Computed values

trigonal Ba₂SrSi₆ [#164] by PET-OMat-S (machine-learned potential) => volume of the conventional unit cell (Z = 1) 225.2 Å³
trigonal CuScS₂ [#156] by HSE06 => volume of the conventional unit cell (4 atoms) 73.68 Å³
rhombohedral Al₂SeS [#160] by r2SCAN+D3(BJ) => volume of the conventional unit cell (hexagonal axes, 12 atoms) 278.5 Å³, volume per atom 23.21 Å³
LiTe3 [I4/mmm] by r2SCAN+rVV10 => volume of the conventional unit cell (8 atoms) 233.3 Å³
rhombohedral Tl₂SrO₂ [#166] by r2SCAN+rVV10 => volume of the conventional unit cell (hexagonal axes) 307.5 Å³, number of atoms in the cell 15
tetragonal LaAuSb₂ [#129] by BLYP => volume of the conventional unit cell 229.5 Å³, number of formula units Z 2
Bi3InSe3Te3 [R3m] by optPBE-vdW => volume of the conventional unit cell (hexagonal axes) 978.5 Å³, number of atoms in the cell 30, volume per atom 32.62 Å³
FeAl2B2 [P4/mbm] by optB86b-vdW => volume of the conventional unit cell (Z = 2) 95.86 Å³, volume per atom 9.586 Å³
Hf2WAl2Ga [C2/m] by rMS-RPBEl => volume of the conventional unit cell 207.4 Å³, number of atoms in the cell 12, volume per atom 17.28 Å³
tetragonal Ti₅Mo₄Fe [#123] by PBEsol => volume of the conventional unit cell (10 atoms) 147.4 Å³
rhombohedral K₄ZnSb₂ [#166] by PET-MAD-S 1.6 (machine-learned potential) => volume of the conventional unit cell (hexagonal axes, Z = 3) 895.4 Å³
monoclinic Y₄Hf₃Zr₃O₁₈ [#8] by MACE-MPA-0 (machine-learned potential) => volume of the conventional unit cell 812.8 Å³, number of formula units Z 2